* strontium iron neptunium oxide (Sr2FeNpO6) [P21/c, monoclinic]: r2SCAN+U stiffness matrix element C11 186 GPa, stiffness matrix element C12 87.8 GPa, stiffness matrix element C13 97.2 GPa, stiffness matrix element C22 158 GPa, stiffness matrix element C23 88.5 GPa, stiffness matrix element C33 220 GPa
* SiC (silicon carbide) [P63mc, hexagonal], holes: r2SCAN with spin–orbit coupling thermoelectric power (TEP) at 300 K with doping of 1e+18 per cubic centimetre 605 μV/K, thermoelectric power (TEP) at 300 K with doping of 1e+19 per cubic centimetre 407 μV/K, thermoelectric power (TEP) at 300 K with doping of 1e+20 per cubic centimetre 216 μV/K, thermoelectric power (TEP) at 300 K with doping of 1e+21 per cubic centimetre 64 μV/K
* film of a-P2Zr2O9 on Si: r2SCAN with hybrid band edges (remark: a learned potential made the glass; this method failed its lab check) electron tunneling barrier 2.319 eV, hole tunneling barrier 4.177 eV
* In3SI7 [P3m1, trigonal]: r2SCAN+rVV10 energy above hull (E_hull) 21 meV per atom, cohesive energy of the solid 2.54 eV/atom, density 5.34 g/cm^3, formation energy with SOC -0.609 eV/atom
* ZnSe0.109S0.891 [F-43m], random alloy: DFT-HSE06 theoretical band gap including spin-orbit coupling 3.18 eV, theoretical Eg bowing factor 0.50 eV, SOC-corrected bandgap bowing parameter 0.59 eV
* Pt2SnSe3 [P-3m1]: DFT-r2SCAN bare conduction-electron plasma energy Ep 3.69 eV, minimum unscreened plasma energy over polarizations 3.22 eV, lowest bulk plasmon energy 19.34 eV, opaque-surface solar absorptance α_sol 44 %, visible light transmittance of a 10 nm film 27 %, width of the hyperbolic frequency range 0.00 eV
* Pu2N2Te [I4/mmm, tetragonal]: DFT-HSE06 theoretical single-spin-channel band gap 2.68 eV
* B3N3H6Cl6 [Pnma, orthorhombic]: r2SCAN+rVV10 per-atom electron population of the occupied Cl(3p) states 5.3, band center ε_3p − E_VBM of occupied Cl states -1.51 eV